Within PBEsol, Pt3Ag5 [Cmmm] is found to have a volume of the conventional unit cell of 254.4 Å³, a number of formula units Z of 2 and a volume per atom of 15.90 Å³.
IrNiCuAl [Pmmm] was studied in PET-OMat-S (machine-learned potential), where its unit cell volume (Z = 1) equals 50.60 Å³ and its volume per atom equals 12.65 Å³.
Within r2SCAN, MgZrH4 [R-3m] is found to have a unit cell volume (hexagonal axes, Z = 3) of 159.1 Å³.
NpTeSe [Immm] was studied in r²SCAN+rVV10, where its unit cell volume (Z = 4) equals 340.2 Å³ and its volume per atom equals 28.35 Å³.
K2Mo3S4 [R-3] was studied in r2SCAN, where its volume of the conventional unit cell (hexagonal axes, Z = 6) equals 1231 Å³.
BiSeCl [Pnma] was studied in r²SCAN+rVV10, where its conventional cell volume equals 334.8 Å³ and its number of formula units Z equals 4.
aluminum phosphide [R-3m] was studied in RPBE+D3, where its cell volume (hexagonal axes) equals 254.3 Å³ and its number of formula units Z equals 6.
MgZnO2 [R-3m] was studied in PBEsol+D3, where its unit cell volume (hexagonal axes) equals 225.7 Å³ and its number of formula units Z equals 6.
Zr3TaAu8 [Immm] was studied in r2SCAN, where its cell volume V (24 atoms) equals 434.9 Å³.
copper(I) selenide [P43212] was studied in r2SCAN, where its unit cell volume equals 196.2 Å³ and its number of formula units Z equals 4.
Hf5Te4 [I4/m] was studied in PET-OMAD-S (machine-learned potential), where its unit cell volume equals 421.5 Å³ and its number of atoms in the cell equals 18.
RbBe2RhF8 [R-3m] was studied in r2SCAN, where its unit-cell volume (hexagonal axes) equals 546.8 Å³ and its number of formula units Z equals 3.
Within r²SCANh, CuMg31Ti7NbN32 [P1] is found to have a conventional cell volume (72 atoms) of 853.2 Å³.
Within r2SCAN, Sm2OSF2 [P63/m] is found to have a volume of the unit cell (36 atoms) of 588.6 Å³.
YScSi2O4N2 [C2/c] was studied in r2SCAN, where its unit-cell volume equals 452.0 Å³ and its number of atoms in the cell equals 40.
Within r2SCAN, Ta2Co3Si [P63/mmc] is found to have a cell volume V (12 atoms) of 149.9 Å³.
lithium niobite [P3m1] was studied in PBEsol, where its unit-cell volume equals 157.0 Å³ and its number of formula units Z equals 4.
Within HSE06, Cd2Pt3Si [R-3m] is found to have a cell volume V (hexagonal axes, 18 atoms) of 298.8 Å³.
ScB2N3 [Amm2] was studied in r2SCAN, where its cell volume (Z = 4) equals 250.8 Å³.
Within MACE-MPA-0 (machine-learned potential), TaNbN2 [Pmmn] is found to have a cell volume of 86.70 Å³, a number of formula units Z of 2 and a volume per atom of 10.84 Å³.
Within r2SCAN, TaCuAu4 [P4/mmm] is found to have a unit cell volume (6 atoms) of 98.88 Å³.
Within r²SCAN+D3(BJ), ZrPt2S5Se [P3m1] is found to have a unit cell volume of 181.2 Å³ and a number of formula units Z of 1.
NaPbIrH6 [P3m1] was studied in WC, where its cell volume V (Z = 1) equals 100.7 Å³.
Li13InNb14O28 [P-3] was studied in r2SCAN, where its volume of the conventional unit cell equals 557.2 Å³, its number of formula units Z equals 1 and its volume per atom equals 9.950 Å³.
Ba2Mg17 [R-3m] was studied in r2SCAN, where its unit cell volume (hexagonal axes, Z = 3) equals 1518 Å³.
Within vdW-DF-C09, Cu2AgIn [F-43m] is found to have a unit cell volume of 242.9 Å³, a number of formula units Z of 4 and a volume per atom of 15.18 Å³.
TeIBr [P21/c] was studied in optB86b-vdW, where its volume of the unit cell (Z = 4) equals 483.0 Å³.
Within vdW-DF3-opt2, Bi2Se2S [R-3m] is found to have a volume of the unit cell (hexagonal axes, 15 atoms) of 417.1 Å³.
YBi2O4Te [P4/mmm] was studied in r2SCAN, where its unit cell volume (Z = 1) equals 150.7 Å³.
Within r²SCAN+U+rVV10, Li3TiCl6 [C2/m] is found to have a unit-cell volume of 394.0 Å³ and a number of formula units Z of 2.
Fr2ZnCdAs2 [P-6m2] was studied in SG4, where its cell volume V (6 atoms) equals 197.4 Å³.
NbSi15B8P8 [C2] was studied in r2SCAN, where its cell volume V (Z = 2) equals 986.2 Å³ and its volume per atom equals 15.41 Å³.